formula & symmetry & method & result \\
\hline
RhTi$_{3}$Zr$_{2}$ & R$\bar{3}$m, no. 166 & r2SCAN meta-GGA & elastic constant C$_{11}$ 206 GPa; elastic constant C$_{12}$ 79.5 GPa; elastic constant C$_{13}$ 99.4 GPa; elastic constant C$_{33}$ 220 GPa; elastic constant C$_{44}$ 41.9 GPa; elastic constant C$_{14}$ 10.7 GPa \\
Ru$_{5}$Sc$_{4}$Ti & P4/mmm, no. 123 & r2SCAN meta-GGA & elastic constant C$_{11}$ 303 GPa; elastic constant C$_{12}$ 96.7 GPa; elastic constant C$_{13}$ 99.5 GPa; elastic constant C$_{33}$ 290 GPa; elastic constant C$_{44}$ 52.3 GPa; elastic constant C$_{66}$ 55.0 GPa \\
O$_{7}$TaY$_{3}$ & C222$_{1}$, no. 20 & r2SCAN meta-GGA & elastic constant C$_{44}$ 104 GPa; elastic constant C$_{55}$ 98.3 GPa; elastic constant C$_{66}$ 77.5 GPa \\
C$_{3}$N$_{4}$Ti$_{8}$ & C2/m, no. 12 & r2SCAN meta-GGA & elastic constant C$_{11}$ 511 GPa; elastic constant C$_{12}$ 129 GPa; elastic constant C$_{13}$ 129 GPa; elastic constant C$_{22}$ 505 GPa; elastic constant C$_{23}$ 129 GPa; elastic constant C$_{33}$ 511 GPa \\
Ba$_{2}$InScTe$_{5}$ & Cmc2$_{1}$, no. 36 & r2SCAN+rVV10 & elastic constant C$_{11}$ 70.5 GPa; elastic constant C$_{12}$ 18.7 GPa; elastic constant C$_{13}$ 26.7 GPa; elastic constant C$_{22}$ 46.4 GPa; elastic constant C$_{23}$ 23.8 GPa; elastic constant C$_{33}$ 50.6 GPa \\
Cu$_{2}$P$_{2}$Sn & P$\bar{3}$m1, no. 164 & r2SCAN meta-GGA & elastic constant C$_{11}$ 125 GPa; elastic constant C$_{12}$ 86.3 GPa; elastic constant C$_{13}$ 57.3 GPa; elastic constant C$_{33}$ 171 GPa; elastic constant C$_{44}$ 55.6 GPa; elastic constant C$_{14}$ 5.1 GPa \\
ordered YAgSe$_{1.5}$S$_{0.5}$ & Cm, no. 8 & r2SCAN meta-GGA & elastic constant C$_{44}$ 30.2 GPa; elastic constant C$_{55}$ 29.1 GPa; elastic constant C$_{66}$ 24.2 GPa; elastic constant C$_{15}$ -0.7 GPa; elastic constant C$_{25}$ -1.2 GPa; elastic constant C$_{35}$ -0.8 GPa \\
AgIn$_{3}$Pt$_{4}$Sr$_{2}$ & P$\bar{4}$m2, no. 115 & r2SCAN meta-GGA & elastic constant C$_{11}$ 106 GPa; elastic constant C$_{12}$ 70.3 GPa; elastic constant C$_{13}$ 85.8 GPa; elastic constant C$_{33}$ 138 GPa; elastic constant C$_{44}$ 22.9 GPa; elastic constant C$_{66}$ 29.3 GPa \\